Task: estimate the PBEsol result for tetragonal TaNO (No. 109) (-1.5% biaxial strain in the (001) plane) (remark: doubtful: two programs disagree under PBEsol).
Answer: birefringence (extraordinary less ordinary index) -0.091